First-principles data

Crystal, Space group, System, Theory, Result
Li2FeSiO4, P21/c, at 300 K, r²SCAN+U, phonon frequency at 50% of cumulative κ_lat (grain size 100 nm) 84 cm-1; phonon frequency at 90% of cumulative κ_lat (grain size 100 nm) 200 cm-1
Sb3Te2S, P-3m1, -, G0W0@HSE06 with spin-orbit coupling, signed inversion gap at the G0W0 level (negative when bands are inverted) -0.36 eV; energy margin of the class assignment at the G0W0 level 0.36 eV